Calculated properties

Within r²SCAN+rVV10 with HSE06 band edges, Mg$_{2}$Sn (111) grown on hexagonal MoTe$_{2}$ (0001) is found to have a valence offset (film less substrate) of 1.24 eV and a conduction offset (film less substrate) of 0.0688 eV.